Simulation summary

According to AM05, V5MnSi2 (P-4m2) (+1.5% uniaxial strain along [001]) has a density of states within about 0.2 eV of the Fermi level of 0.719 states/eV per atom.
At the GGA-PBEsol level, Ru7Ir (P4/mmm) shows a density of states within about 0.2 eV of the Fermi level of 1.490 states/eV per atom, a spin polarisation near the Fermi level of -1.50 % and a largest spin moment on one atom of 0.577 μB.
According to GGA-PBEsol, SrCuZn2In (Imm2) (on the lattice of SrAgZn2In) has a density of states within about 0.2 eV of the Fermi level of 0.559 states/eV per atom, a Drude plasma energy (mean over directions) of 6.196 eV and a resistivity times mean free path, ρλ (mean over directions) of 10.12 10⁻¹⁶ Ω m².
According to GGA-PBEsol, HfCoSi(100) surface (I4/mmm) (7.4 Å film) has a density of states within about 0.2 eV of the Fermi level of 0.717 states/eV per atom.
At the WC level, SnSi4C (Imm2) (at 12 GPa) shows a density of states within about 0.2 eV of the Fermi level of 0.218 states/eV per atom.
According to mBEEF, Cu2VS4 (P-42m) has a density of states within about 0.2 eV of the Fermi level of 0.802 states/eV per atom.
According to SCAN+rVV10, ZrPdAl (P63/mmc) (on the lattice of ZrNiAl) has a density of states within about 0.2 eV of the Fermi level of 0.390 states/eV per atom.
According to TASK, WCo (Pmma) has a density of states within about 0.2 eV of the Fermi level of 0.799 states/eV per atom and a mean Fermi velocity of 4.112 10⁵ m/s.
According to HSE, MgScPd4Ga2(10-10) surface (R-3m) (3.8 Å film) has a density of states within about 0.2 eV of the Fermi level of 0.348 states/eV per atom.
At the r2SCAN+SOC level, MoCu2 (R-3m) shows a density of states within about 0.2 eV of the Fermi level of 0.614 states/eV per atom and a mean Fermi velocity of 6.107 10⁵ m/s.
At the OFR2 level, Fe2Co (I4/mmm) (at 12 GPa) shows a density of states within about 0.2 eV of the Fermi level of 0.474 states/eV per atom, a mean Fermi velocity of 4.780 10⁵ m/s, a spin polarisation near the Fermi level of -44.35 % and a largest spin moment on one atom of 2.625 μB.
At the GGA-PBEsol level, Fe6GaTl (P4/mmm) (+1.5% biaxial strain in the (001) plane, other dimensions held) shows a density of states within about 0.2 eV of the Fermi level of 0.465 states/eV per atom, a spin polarisation near the Fermi level of -52.34 %, a largest spin moment on one atom of 2.473 μB, a magnetocrystalline anisotropy (positive for an easy axis) of 0.054 meV/atom, a magnetocrystalline anisotropy per volume (positive for an easy axis) of 0.671 MJ/m³ and an orbital moment of the most magnetic element of 0.067 μB.
At the r2SCAN+rVV10 level, Bi2LaAlO6 (P4/mmm) shows a density of states within about 0.2 eV of the Fermi level of 0.063 states/eV per atom.
At the r²SCAN level, Zr5Se4 (I4/m) (+2% uniaxial strain along [110]) shows a density of states within about 0.2 eV of the Fermi level of 0.611 states/eV per atom, an energy relative to the unstrained cell of 2.062 meV/atom and a uniaxial stress, positive in tension of 1.454 GPa.
At the GGA-PBEsol level, Ba2Pt (R-3m) shows a density of states within about 0.2 eV of the Fermi level of 0.504 states/eV per atom and a mean Fermi velocity of 4.313 10⁵ m/s.
At the r²SCAN level, CsKIn2Pb2 (P4mm) (+3.38% shear strain between [100] and [001]) (remark: doubtful) shows a density of states within about 0.2 eV of the Fermi level of 0.176 states/eV per atom.
At the HSE level, WP (I41md) shows a density of states within about 0.2 eV of the Fermi level of 0.412 states/eV per atom and a mean Fermi velocity of 5.744 10⁵ m/s.
At the MN12-SX level, Co2HfGe2 (I4/mmm) shows a density of states within about 0.2 eV of the Fermi level of 0.284 states/eV per atom.
According to SOGGA11, Fe2CrMn (Fm-3m) has a density of states within about 0.2 eV of the Fermi level of 1.112 states/eV per atom, a mean Fermi velocity of 2.249 10⁵ m/s, a spin polarisation near the Fermi level of 47.35 %, a shear modulus (Hill average) of 76.36 GPa, a Young's modulus (Hill average) of 199.6 GPa and an elastic constant C11 of 227.2 GPa.
At the GGA-PBEsol level, HfCu4Pt (F-43m) shows a density of states within about 0.2 eV of the Fermi level of 0.419 states/eV per atom, a shear modulus (Hill average) of 76.09 GPa, a Young's modulus (Hill average) of 202.1 GPa, an elastic constant C11 of 301.5 GPa, an elastic constant C12 of 142.7 GPa and an elastic constant C44 of 73.95 GPa.
According to GGA-PBEsol, β-wolfram has a density of states within about 0.2 eV of the Fermi level of 0.363 states/eV per atom, a shear modulus (Hill average) of 143.3 GPa, a Young's modulus (Hill average) of 373.6 GPa, an elastic constant C11 of 622.3 GPa, an elastic constant C12 of 165.2 GPa and an elastic constant C44 of 103.8 GPa. Experimentally, W (Im-3m) has a shear modulus of 148 GPa (polycrystal, 293 K) and a Young's modulus of 400 GPa (bulk).
At the LDA level, PdAuCuIn (Pmmm) shows a density of states within about 0.2 eV of the Fermi level of 0.397 states/eV per atom and a mean Fermi velocity of 7.232 10⁵ m/s.
At the GGA-PBEsol level, Au2AgAl(110) surface (P4/mmm) (4.4 Å film) shows a density of states within about 0.2 eV of the Fermi level of 0.527 states/eV per atom.
At the HSEsol+SOC level, Ba2Mn2FeCoP4 (C222) (at 3 GPa) shows a density of states within about 0.2 eV of the Fermi level of 0.396 states/eV per atom.
At the r²SCAN level, W2TaMo3 (Cmm2) shows a density of states within about 0.2 eV of the Fermi level of 0.439 states/eV per atom, a Drude plasma energy (mean over directions) of 6.869 eV and a resistivity times mean free path, ρλ (mean over directions) of 8.794 10⁻¹⁶ Ω m².
According to r2SCAN+D3(BJ), a 2D slab of Hf2NbTe2 (I4/mmm) (1 layer) (remark: doubtful) has a density of states within about 0.2 eV of the Fermi level of 0.531 states/eV per atom.
At the HISS level, a (100) slab of Ru4Ni3 (about 8 Å thick ({221} on the underlying cubic axes), with Rh for the outermost Ru) shows a density of states within about 0.2 eV of the Fermi level of 0.769 states/eV per atom.
According to LDA, SrAgCu(11-20) surface (P-6m2) (13.4 Å film) has a density of states within about 0.2 eV of the Fermi level of 0.377 states/eV per atom.
According to TM, Ti3VB4 (Cm) (+1.5% uniaxial strain along [100]) has a density of states within about 0.2 eV of the Fermi level of 0.475 states/eV per atom.
At the HSE level, TiTaAgAl (Pmmm) (on the lattice of TiTaRuAl) shows a density of states within about 0.2 eV of the Fermi level of 0.710 states/eV per atom and a mean Fermi velocity of 5.111 10⁵ m/s.
According to MGGAC, NbPt2SSe5 (P3m1) has a density of states within about 0.2 eV of the Fermi level of 0.278 states/eV per atom.
At the r²SCAN level, La4Co2Zn2BC (I4/mmm) shows a density of states within about 0.2 eV of the Fermi level of 0.577 states/eV per atom.